Q: What does PBEsol give for Li4Co4PAs3 [Amm2]?
A: The volume of the conventional unit cell (24 atoms) is 323.6 Å³ and the volume per atom is 13.48 Å³.

Q: What does LDA give for CaSn3Se4 [Pm-3m]?
A: The volume of the conventional unit cell is 203.9 Å³ and the number of formula units Z is 1.

Task: estimate the HSE06 result for PdTl$_{6}$ [P4/mmm].
Answer: unit-cell volume (Z = 1) 196.3 Å³

Q: What does r²SCAN give for CGa$_{2}$Y$_{4}$ [I4/mmm]?
A: The volume of the conventional unit cell is 337.1 Å³ and the number of formula units Z is 2.

Q: What does r2SCAN+rVV10 give for AlIO$_{6}$Pb [P312]?
A: The unit cell volume is 119.7 Å³ and the number of atoms in the cell is 9.

Task: estimate the MS1 result for Y2InGa [Amm2].
Answer: cell volume 208.7 Å³ and number of formula units Z 2

Task: estimate the HSE06 result for Co$_{2}$InNi$_{2}$Sb$_{2}$Sn [Pmm2].
Answer: unit-cell volume 133.5 Å³ and number of formula units Z 1

Task: estimate the PBEsol0 result for Ca$_{2}$FeO$_{3}$ [P-3m1].
Answer: unit cell volume 71.88 Å³, number of formula units Z 1 and volume per atom 11.98 Å³

Task: estimate the r²SCAN result for In3Sn3Sb2 [P-4m2].
Answer: unit cell volume 283.0 Å³ and number of atoms in the cell 8

Task: estimate the r²SCAN result for titanite-type AlCaFO$_{4}$Si.
Answer: cell volume V 344.3 Å³ and number of atoms in the cell 32

Task: estimate the GFN1-xTB (tight binding) result for C$_{6}$Ge$_{3}$Pb [R3m].
Answer: volume of the conventional unit cell (hexagonal axes, 30 atoms) 358.8 Å³ and volume per atom 11.96 Å³

Task: estimate the PBEsol result for Pb2CdS3 [Immm].
Answer: conventional cell volume (12 atoms) 283.2 Å³

Q: What does PBEsol give for GeO$_{6}$Si$_{2}$ [C2]?
A: The unit cell volume (18 atoms) is 235.5 Å³.

Q: What does r2SCAN+U give for Ag2Co2F7 [I41/amd]?
A: The cell volume V is 568.9 Å³ and the number of atoms in the cell is 44.

Task: estimate the r2SCAN+rVV10 result for AgClS$_{2}$ [C2/m].
Answer: cell volume 358.1 Å³ and number of formula units Z 4

Task: estimate the rVV10 result for Al$_{2}$Br$_{2}$SSe [P-1].
Answer: unit cell volume 327.3 Å³ and number of formula units Z 2